Calculated properties

According to phonons alone in r2SCAN, at 300 K, zirconium digermanide (Cmcm, orthorhombic) has an electron mean free path λ at room temperature (r2SCAN, with any SOC correction) of 10.4 nm and a ρ<sub>ph</sub>(300 K) of 26.76 uOhm cm. As measured, it has a resistivity of 126 μΩ cm (298 K).
According to phonons alone in r2SCAN, at 300 K, Al<sub>2</sub>GaNi<sub>2</sub> (P-3m1, trigonal) has an electron mean free path λ at room temperature (r2SCAN, with any SOC correction) of 26.6 nm and a ρ<sub>ph</sub>(300 K) of 5.76 uOhm cm.
At the phonons alone in r2SCAN, at 300 K level, In<sub>3</sub>Se<sub>2</sub> (R-3m, rhombohedral) shows an electron mean free path λ at room temperature (r2SCAN, with any SOC correction) of 7.3 nm and a ρ<sub>ph</sub>(300 K) of 42.52 uOhm cm.
According to the Boltzmann equation for a metal (on r2SCAN's electron-phonon coupling, with PBEsol's spin-orbit correction), Re<sub>2</sub>VTa<sub>2</sub> (P4/mmm, tetragonal) has an electron mean free path λ at room temperature (r2SCAN, with any SOC correction) of 33.4 nm, a phonon-limited electrical resistivity at room temperature (r2SCAN, including any spin-orbit correction) of 5.68 uOhm cm, a r2SCAN square-wire resistivity ρ (w = 8 nm, T = 300 K, any SOC correction included) of 24.7 uOhm cm, a τ<sub>Drude</sub> (300 K, r2SCAN, SOC-corrected where applicable) of 44.0 fs, an electrical resistivity anisotropy ratio (max/min) of 2.07 and a lowest principal resistivity ρ<sub>min</sub> at room temperature (phonon scattering only) of 4.70 uOhm cm.
At the the Boltzmann equation for a metal (on r2SCAN's electron-phonon coupling, with PBEsol's spin-orbit correction) level, alpha-tantalum hemicarbide shows an electron mean free path λ at room temperature (r2SCAN, with any SOC correction) of 14.9 nm, a ρ<sub>ph</sub>(300 K) of 26.60 uOhm cm, a r2SCAN square-wire resistivity ρ (w = 8 nm, T = 300 K, any SOC correction included) of 57.2 uOhm cm, a τ<sub>Drude</sub> (300 K, r2SCAN, SOC-corrected where applicable) of 24.7 fs, a resistivity anisotropy ρ<sub>max</sub>/ρ<sub>min</sub> (r2SCAN, with any spin-orbit correction) of 1.39 and a r2SCAN electron-phonon resistivity at room temperature in the lowest-resistivity direction, including any SOC correction of 21.60 uOhm cm. Experiment gives it a resistivity of 49 μΩ cm (293 K).
At the the Boltzmann equation for a metal (on r2SCAN's electron-phonon coupling, with PBEsol's spin-orbit correction) level, Th<sub>3</sub>La<sub>2</sub> (R-3m, rhombohedral) shows an electron mean free path λ at room temperature (r2SCAN, with any SOC correction) of 2.2 nm, a ρ<sub>ph</sub>(300 K) of 88.28 uOhm cm, a r2SCAN square-wire resistivity ρ (w = 8 nm, T = 300 K, any SOC correction included) of 97.4 uOhm cm, a τ<sub>Drude</sub> (300 K, r2SCAN, SOC-corrected where applicable) of 3.8 fs, a resistivity anisotropy ρ<sub>max</sub>/ρ<sub>min</sub> (r2SCAN, with any spin-orbit correction) of 1.33 and a r2SCAN electron-phonon resistivity at room temperature in the lowest-resistivity direction, including any SOC correction of 81.04 uOhm cm.
According to the Boltzmann equation for a metal (on r2SCAN's electron-phonon coupling, with PBEsol's spin-orbit correction), MoTaTe<sub>4</sub> (Pmn2<sub>1</sub>, orthorhombic) has an electron mean free path λ at room temperature (r2SCAN, with any SOC correction) of 4.1 nm, a phonon-limited electrical resistivity at room temperature (r2SCAN, including any spin-orbit correction) of 97.46 uOhm cm, a r2SCAN square-wire resistivity ρ (w = 8 nm, T = 300 K, any SOC correction included) of 66.7 uOhm cm, a τ<sub>Drude</sub> (300 K, r2SCAN, SOC-corrected where applicable) of 11.1 fs, an electrical resistivity anisotropy ratio (max/min) of 7.48 and a lowest principal resistivity ρ<sub>min</sub> at room temperature (phonon scattering only) of 50.59 uOhm cm.
At the phonons alone in r2SCAN, at 300 K level, Zr<sub>5</sub>YN<sub>4</sub> (C2/m, monoclinic) shows an electron mean free path λ at room temperature (r2SCAN, with any SOC correction) of 4.3 nm and a phonon-limited electrical resistivity at room temperature (r2SCAN, including any spin-orbit correction) of 52.01 uOhm cm.